Formula  Space group  System  Functional  Volume [Å^3/atom]
Ni5Sn  C2/m  ferromagnetic  DFT (r2SCAN)  11.9